SOGGA predicts that ErSc₃In₂N₆ in P3m1 (remark: doubtful: the cell isn't fully relaxed) has a DOS near EF (about ±0.4 eV) of 0.458 states/eV per atom, a spin polarisation in the vicinity of the Fermi level of -93.72 % and a maximum spin magnetic moment on a single atom of 2.770 μB. r2SCAN meta-GGA gives Nb₂Ni₂GeSi in Pmc2₁ a DOS near EF (about ±0.4 eV) of 0.591 states/eV per atom. OFR2 gives Nb2Ru in Fmmm a DOS near EF (about ±0.4 eV) of 0.879 states/eV per atom. r2SCAN meta-GGA gives a neutral Au vacancy (site 2 of 3) in HfAu5 in C2/m (36-atom cell) a DOS near EF (about ±0.4 eV) of 0.409 states/eV per atom. HSE06 hybrid DFT gives Hf3Co6B3Si2Ge in Fmm2 (-2.25% biaxial strain in the (001) plane, other dimensions held) a DOS near EF (about ±0.4 eV) of 0.264 states/eV per atom, a strain energy per atom of 21.37 meV/atom and a mean in-plane normal stress in the tension-positive convention of -13.75 GPa. DFT (PBEsol) predicts that O at the N position (ON) in Hf₄ZnN₂S in P-6m2 (1 of 8 replaced) has a DOS near EF (about ±0.4 eV) of 0.329 states/eV per atom. BEEF-vdW predicts that Sn at the Bi position (SnBi) (site 2 of 2) in Bi₃Se₄ in R-3m (1 of 12 replaced) has a DOS near EF (about ±0.4 eV) of 0.327 states/eV per atom. DFT-LDA gives Cr₂Te₂BrI in Pmm2 (FM spin arrangement) a DOS near EF (about ±0.4 eV) of 0.384 states/eV per atom, a spin polarisation in the vicinity of the Fermi level of 75.79 % and a maximum spin magnetic moment on a single atom of 2.891 μB.